Calculated properties

At the DFT-HSE06 level, the rubidium actinium neptunium telluride Rb3AcNp2Te6 in C2/m shows a computed minimum vertical gap between the valence and conduction bands of 2.11 eV.

According to r²SCAN+U, the manganese oxide Mn5O8 in C2/m has an effective electron mass in the b direction of 1.3 m_e, an electron effective mass at 4° from the c axis of 9.2 m_e and a me* (4° from a*) of 36 m_e.

According to DFT-r2SCAN, InCa2O3Cl in P4/nmm (remark: without LO-TO splitting) has a highest optical phonon frequency at Γ of 697 1/cm.

At the r²SCAN+rVV10 level, TiO2(112) (I4_1/amd) deposited on cubic Si(100) shows a separation work of 1.38 J/m², a minimum interfacial distance of 1.70 angstrom and an interface dipole potential step ΔV of 0.128 eV.

According to DFT-r2SCAN, the lanthanum gold carbide La4AuC in C2/c has an imaginary part of the interband dielectric function at 3 eV of 8.7 and an imaginary part of the interband dielectric function at 5 eV of 6.1.

At the DFT-r2SCAN level, Ba3FeNb32O56 in P1 shows a ρ_calc of 6.25 g/cm^3 and a crystal binding energy relative to isolated atoms of 6.79 eV per atom.

According to DFT-r2SCAN, the Ta-Cr-Ru compound Ta3Cr2Ru in P4/mmm has a mean net atomic charge of Ta from Bader analysis of 0.61 e, a mean net atomic charge of Cr from Bader analysis of -0.28 e and a mean net atomic charge of Ru from Bader analysis of -1.28 e.

According to r²SCAN+rVV10, trigonal Ba5Ta4O15(0001) deposited on cubic Si(111) has a minimum interfacial distance of 3.21 angstrom.